- Na3Cu3OTe2 (P31m): DFT-r2SCAN conventional cell volume 183.8 Å³, number of atoms in the cell 9
- Nb2SeS (P-6m2): DFT-PBEsol unit-cell volume 64.63 Å³, number of atoms in the cell 4, volume per atom 16.16 Å³
- antifluorite lithium sulfide (Fm-3m): WC unit cell volume 187.0 Å³, number of formula units Z 4
- corundum-type indium sulfide: DFT-PBE volume of the conventional unit cell (hexagonal axes) 687.9 Å³, number of atoms in the cell 30
- gadolinium oxyhydride (Pnma): DFT-r2SCAN conventional cell volume (12 atoms) 157.8 Å³
- RuTcI4Cl2 (C2/m): HSE06+D3 unit cell volume (16 atoms) 466.6 Å³
- NiHf2O6 (Pbcn): r2SCAN+U unit cell volume (Z = 4) 380.5 Å³
- Sc-Nb-Bi compound ScNbBi (Fmmm): SevenNet-l3i5 (machine-learned potential) unit cell volume (Z = 8) 543.9 Å³
- ilmenite FeTiO3 (R-3): DFT-PBE unit cell volume (hexagonal axes, 30 atoms) 314.7 Å³, volume per atom 10.49 Å³
- sodium actinium chloride (NaAcCl4) (I4_1/a): DFT-PBE cell volume 707.8 Å³, number of formula units Z 4
- zinc-blende beryllium oxide: MS-PBEl conventional cell volume (8 atoms) 55.96 Å³
- AlBP2 (P-4m2): PET-OMAD-S (machine-learned potential) unit-cell volume (Z = 1) 62.69 Å³
- Co2PAs (Pmc2_1): DFT-PBEsol unit cell volume 96.63 Å³, number of formula units Z 2, volume per atom 12.08 Å³
- Ge2N3H (Cmc2_1): DFT-r2SCAN unit-cell volume (Z = 4) 277.4 Å³
- NH4MnF3 (Pnma): r2SCAN+U volume of the conventional unit cell 302.8 Å³, number of formula units Z 4, volume per atom 8.410 Å³
- RbBa2PaO5 (Immm): DFT-r2SCAN cell volume V (Z = 2) 365.0 Å³